Computed values

SrPtSb-type BaPtAs by PBEsol → cell volume 75.68 Å³, number of atoms in the cell 3, volume per atom 25.23 Å³
Zr2SiGe3N8 (Cm) by PET-OMAD-S (machine-learned potential) → cell volume 307.5 Å³, number of formula units Z 2
ZrSn2 (Fddd) by r²SCAN → cell volume 547.2 Å³, number of formula units Z 8, volume per atom 22.80 Å³
Bi2Te3 (Pnma, orthorhombic) by PET-OMat-S (machine-learned potential) → cell volume 756.1 Å³, number of atoms in the cell 20
ZrNiPt7 (Fmm2, orthorhombic) by PBEsol → cell volume (36 atoms) 537.5 Å³
Mo3NiC2 (P63/mmc, hexagonal) by PBE → cell volume 142.4 Å³, number of atoms in the cell 12, volume per atom 11.87 Å³
Zn6InAl8Sb9Te6 (C2, monoclinic) by r2SCAN+rVV10 → cell volume (Z = 2) 1749 Å³
Hg2Mg3S4Se (I-4m2, tetragonal) by r²SCAN → cell volume 492.5 Å³, number of formula units Z 2, volume per atom 24.63 Å³
gamma-AgI by PBE0 → cell volume 290.2 Å³, number of atoms in the cell 8
elpasolite-type (NH4)2NaGaF6 by r²SCAN → cell volume (72 atoms) 607.0 Å³
CaBi2SnO6 (R3, rhombohedral) by SevenNet-l3i5 (machine-learned potential) → cell volume (hexagonal axes, 30 atoms) 458.9 Å³, volume per atom 15.30 Å³
Ca2Al2Hf2O9 (Pbcn, orthorhombic) by r²SCAN → cell volume 747.6 Å³, number of formula units Z 4
PdGeTeO6 (P-31c) by r²SCAN → cell volume 205.7 Å³, number of atoms in the cell 18, volume per atom 11.43 Å³
MgMnCo4Au2N2 (I4/mmm, tetragonal) by HISS → cell volume 254.8 Å³, number of formula units Z 2, volume per atom 12.74 Å³
HfTaGa (Fmmm, orthorhombic) by mBEEF → cell volume (24 atoms) 420.5 Å³
D022 NbAl3 by PBEsol → cell volume 125.2 Å³, number of atoms in the cell 8
HfZrN2O (I4mm) by LDA → cell volume (Z = 2) 168.5 Å³
Zn4Te3Se (P-43m, cubic) by PBEsol → cell volume (8 atoms) 211.8 Å³, volume per atom 26.47 Å³
Y2Mg3Cu2 (C2/m) by r²SCAN → cell volume 305.8 Å³, number of formula units Z 2, volume per atom 21.84 Å³
Sr2HfTe4 (Pbam, orthorhombic) by PBEsol → cell volume 471.4 Å³, number of formula units Z 2
SrH4N2 (I41/amd) by r²SCAN → cell volume 328.8 Å³, number of formula units Z 4, volume per atom 11.74 Å³
Mn5Co6Ga (Cmmm, orthorhombic) by r²SCAN → cell volume 274.3 Å³, number of formula units Z 2
MoNiP (P-62m, hexagonal) by r²SCAN → cell volume 109.2 Å³, number of atoms in the cell 9
CoPdCu2N (P4/mmm, tetragonal) by r²SCAN (remark: doubtful: the run may have ended in a false, metastable or unconverged electronic or spin state) → cell volume (5 atoms) 56.42 Å³
Sn6SiO8 (F-43m, cubic) by optB86b-vdW+U → cell volume 1103 Å³, number of atoms in the cell 60
Pd3Al7 (Im-3m, cubic) by PBEsol → cell volume (Z = 4) 659.4 Å³
Ge3SiO8 (Immm, orthorhombic) by r²SCAN → cell volume 214.7 Å³, number of atoms in the cell 24
GaAs by PET-OMat-S (machine-learned potential) → cell volume 190.6 Å³, number of formula units Z 4
MnFeCrS4 (Imma) by r²SCAN → cell volume (Z = 4) 514.9 Å³
Si4C3Ge (P-43m, cubic) by PBEsol → cell volume 100.6 Å³, number of atoms in the cell 8
PtTl (P63/mmc, hexagonal) by r²SCAN → cell volume (4 atoms) 87.04 Å³
LaRhNiGa2 (I-4m2, tetragonal) by r²SCAN → cell volume 182.2 Å³, number of atoms in the cell 10